Simulation summary

Crystal; Symmetry; System; Functional; Result
ZrCr2; Cmcm; (001) surface, ending in half a plane of Cr over Zr; r2SCAN meta-GGA; local moment on the chromium atoms nearest the surface 3.57 μ_B
Fe-Co-Ga compound FeCo3Ga4; No. 123; (110) facet, terminated by FeCo3Ga4 over FeCo3Ga4; r2SCAN meta-GGA; "local moment on the iron atoms nearest the surface 2.67 μ_B; local moment on the cobalt atoms nearest the surface 1.47 μ_B"
C9H4MnN2O4; No. 14; (001) facet, terminated by H (out of CH2) over N (out of NH), C, H (out of NH), C, N, CH (out of CH2) and C; r²SCAN+rVV10; local moment on the manganese atoms nearest the surface 4.03 μ_B
C16H12MnN2O4; No. 2; (011) facet, terminated by NH over H (out of CH), C, C, 2 C (out of C2H) and H; r²SCAN+rVV10; local moment on the manganese atoms nearest the surface 4.09 μ_B
rock salt gadolinium monotelluride; -; (100) facet, terminated by GdTe over GdTe; r²SCAN+rVV10; local moment on the gadolinium atoms nearest the surface 7.13 μ_B
V-Ni-Rh compound V2NiRh3; No. 65; (131) facet, terminated by V2NiRh3 over V2NiRh3; r2SCAN meta-GGA; local moment on the vanadium atoms nearest the surface 1.53 μ_B
1T-lithium titanium disulfide; -; (0001) facet, terminated by a half layer of Li over S; r2SCAN meta-GGA; local moment on the titanium atoms nearest the surface 0.72 μ_B
Gd-Fe-Bi compound Gd6FeBi2; No. 189; (10-10) facet, terminated by Gd over Bi; r²SCAN+rVV10; "local moment on the gadolinium atoms nearest the surface 7.49 μ_B; local moment on the iron atoms nearest the surface 2.80 μ_B"
Ag2NiCr3Se8; R-3m; (0001) surface, ending in half a plane of Ni over Ag; r2SCAN meta-GGA; "local moment on the nickel atoms nearest the surface 0.93 μ_B; local moment on the chromium atoms nearest the surface 2.79 μ_B"